DFT results

CaMg2FeH8 (space group P-3m1) was studied in r2SCAN, where its average atomic basin volume of calcium from Bader analysis equals 13.6 Å³, its average atomic basin volume of magnesium from Bader analysis equals 5.4 Å³, its average atomic basin volume of iron from Bader analysis equals 11.3 Å³ and its average atomic basin volume of hydrogen from Bader analysis equals 8.7 Å³.
CaMg3Ag4 (space group P4/mmm) was studied in r2SCAN, where its average atomic basin volume of calcium from Bader analysis equals 13.4 Å³, its average atomic basin volume of magnesium from Bader analysis equals 7.1 Å³ and its average atomic basin volume of silver from Bader analysis equals 31.1 Å³.
Within r2SCAN with HSE06 band edges, oxygen on the arsenic site (O_As) in triclinic PtSi₃As₂ (space group P1) (site 1a at 0.94 0.56 0.59, in the growth that favours it most) is found to have a formation energy (charge +1, Fermi level at VBM) of 2.25 eV, a formation energy (charge 0, Fermi level at VBM) of 2.50 eV and a formation energy (charge -1, Fermi level at VBM) of 3.21 eV.
Within r2SCAN+rVV10 shifted to the HSE06 gap, tetragonal KBrF (space group I4/mmm) is found to have an index of refraction at 589 nm for light polarized perpendicular to the c-axis of 1.54 and a refractive index n in the crystallographic c direction at λ = 589 nm of 2.28.
Within PBEsol, trigonal Zn₆Se₅S (space group P31m) is found to have a static ε_r of 10.
rhombohedral K₃Ag₃Sb₂ (space group R-3m) was studied in r2SCAN+rVV10, where its m_e* in the ab plane equals 0.20 m_0 and its electron effective mass along the c axis equals 3.3 m_0.
Within r2SCAN, tetragonal Y₅Al₃C₄ (space group P4/mbm) is found to have an imaginary part of the interband dielectric function at 0.5 eV of 10, an imaginary part of the interband dielectric function at 0.75 eV of 17, an imaginary part of the interband dielectric function at 1 eV of 12, an imaginary part of the interband dielectric function at 1.25 eV of 10, an imaginary part of the interband dielectric function at 1.5 eV of 9.7 and an imaginary part of the interband dielectric function at 2 eV of 14.
monoclinic Y₂AmF₈ (space group C2/m) was studied in HSE06, where its calculated electronic band gap equals 2.8 eV.
Within r2SCAN with HSE06 band edges, hydrogen at an interstitial site (Hᵢ) in orthorhombic zinc monoarsenide (in the growth that favours it most) is found to have a formation energy (charge +1, Fermi level at VBM) of 1.32 eV and a formation energy (charge -1, Fermi level at VBM) of 2.51 eV.
Within HSE06, tetragonal Li₄Cu₂Zn₇Al₄Se₁₆ (space group I-42m) is found to have a calculated minimum direct band gap of 2.29 eV.
Al3GaAs2Sb2 (space group C2) was studied in MACE-MPA-0 (machine-learned potential), where its volume per atom equals 26 Å³/atom.
Within r2SCAN+rVV10, cubic YPb₃ (space group Pm-3m) is found to have a magnetic moment of 0.0 μB per atom.
orthorhombic Fe₂CoPt₃ (space group Cmmm) was studied in PET-OMat-S (machine-learned potential), where its Voigt–Reuss–Hill shear modulus equals 89.08 GPa, its E_Hill equals 228.2 GPa, its VRH Poisson's ratio equals 0.281, its speed of sound (longitudinal, polycrystalline) equals 4.393 km s⁻¹, its speed of sound (shear waves, polycrystal) equals 2.426 km s⁻¹ and its θ_D^el equals 335.4 K.
Within r2SCAN, interstitial C in amorphous InGaZnO4 (mean over sites) (remark: the same calculation in HSE06 failed its lab check; a learned potential made the glass; only 2 of 6 sites gave a value) is found to have a (+3/+2) triple donor level above the valence band of 0.86 eV, a (+2/+1) double donor level above the valence band of 2.18 eV, a (+1/0) donor level above the valence band of 1.22 eV and a (0/-1) acceptor level above the valence band of 2.68 eV.
Within r2SCAN, monoclinic Rb₂Ag₄S₃ (space group C2/m) is found to have a 44 component of the elastic stiffness tensor in Voigt notation of 13.1 GPa, a 55 component of the elastic stiffness tensor in Voigt notation of 14.4 GPa, a 66 component of the elastic stiffness tensor in Voigt notation of 9.1 GPa, a 15 component of the elastic stiffness tensor in Voigt notation of -0.6 GPa, a 25 component of the elastic stiffness tensor in Voigt notation of 1.2 GPa and a 35 component of the elastic stiffness tensor in Voigt notation of -0.8 GPa.
Within r2SCAN, orthorhombic thallium cadmium sulfate is found to have an average net Bader charge per Tl atom of 0.87 e, an average net Bader charge per Cd atom of 1.51 e, an average net Bader charge per S atom of 4.08 e and an average net Bader charge per O atom of -1.42 e.
monoclinic KAuCdS₂ (space group P2/c) was studied in PBEsol, where its directionally averaged hole effective mass (harmonic mean) equals 0.885 m_0.
Beryllium dissolved at low concentration in cubic Ni₇BeSi₁₆ (space group Fm-3m) was studied in r2SCAN (remark: with the Be on Si), where its dopant solution energy equals -0.85 eV, its enthalpy of solution of the dopant at saturation equals -0.45 eV, its dopant relaxation volume equals -7.1 Å³ and its binding energy E_bind between a dopant atom and a vacancy equals -0.74 eV.
Within r2SCAN+rVV10, ScRh₃ (110) [Pm-3m] deposited on ScAlN₂ (110) [Pmc2₁] [wurtzite (10-10)] is found to have a shortest interfacial contact distance of 2.01 Å and an interface dipole potential of 1.26 eV.
Within DD-RSH-CAM, tetragonal bismuth oxyselenide (Bi₂O₂Se) (space group I4/mmm) (-1% uniaxial strain along [100]) is found to have a calculated electronic band gap of 1.1 eV.
Neutral copper on the sulfur site (Cu_S) in orthorhombic Cu₂ZnGeS₂Se₂ (space group Fmm2) (40-atom cell, from the pure elements) was studied in LDA (remark: doubtful: it includes the strain energy of another functional's geometry), where its energy of formation equals 3.6 eV.
Within r2SCAN, tetragonal Zr₃Te (space group P4₂/n) is found to have a volume per atom of 23 Å³/atom.
Within r2SCAN, TaMoSe2S2 (space group P2/c) is found to have a volumetric mass density of 6.54 g/cc, an energy relative to the most stable decomposition products of 23 meV per atom, a cohesive energy of the solid of 5.04 eV atom⁻¹ and a DOS at the Fermi level of 0.36 per eV per atom.
Within r2SCAN+rVV10, Li (100) [Im-3m] deposited on LaNi₂ (100) [Fd-3m], lattice match 4 is found to have a work of separation of 1.51 J/m², a shortest interfacial contact distance of 2.43 Å and a ΔΦ (Li relative to LaNi₂) of -0.551 eV.
Within r2SCAN+rVV10, monoclinic C₁₁H₁₂N₂O (space group P2₁) is found to have a b-axis hole mass m_h,b of 9.1 m_0, a hole band mass in a direction inclined at 5° to [001] of 14 m_0 and a hole mass 5° off the bc-plane normal of 48 m_0.
Within r2SCAN, orthorhombic SmDyAl₂O₆ (space group Pmn2₁) (remark: 4f levels left out) is found to have a calculated electronic band gap of 5.8 eV.
Within r2SCAN+SOC, HfTi4Se8 (space group R-3m) is found to have a m_L(Hf) with spins along the c direction of -0.007 Bohr magnetons and a local orbital moment on Hf for spin quantisation along the a axis of 0.000 Bohr magnetons.
orthorhombic indium arsenate (InAsO₄) (space group Pnma) was studied in r2SCAN+SOC, where its spin splitting of the valence band equals 0.00 meV, its coefficient α of the SOC-induced valence-band spin splitting equals 0.00 eV Å, its spin-orbit-induced spin splitting in the conduction band equals 0.00 meV and its conduction-band spin-splitting coefficient α equals 0.00 eV Å.
ZrIrPdGa (space group F-43m) was studied in r2SCAN, where its volume per atom equals 16 Å³/atom.
Free carriers (electrons) in tetragonal Cu₂InGaS₄ (space group I-42m) was studied in HSE06+SOC, where its thermopower S with 1e+18 carriers/cm³ at 300 K equals -272 uV/K, its thermopower S with 1e+19 carriers/cm³ at 300 K equals -107 uV/K and its thermopower S with 1e+20 carriers/cm³ at 300 K equals -29 uV/K.
Sulfur on the bromine site (S_Br) (site 1 of 2) in rhombohedral Na₂AgSbBr₆ (space group R3) (1 in 24) was studied in r2SCAN+D3(BJ) (remark: doubtful: it includes the strain energy of another functional's geometry), where its substitutional energy equals 1.8 eV.
Within r2SCAN+SOC, free carriers (electrons) in triclinic Na₂SiO₂(OH)₂·4H₂O (space group P-1) is found to have a thermopower S with 1e+18 carriers/cm³ at 300 K of -410 uV/K, a thermopower S with 1e+19 carriers/cm³ at 300 K of -218 uV/K and a thermopower S with 1e+20 carriers/cm³ at 300 K of -71 uV/K.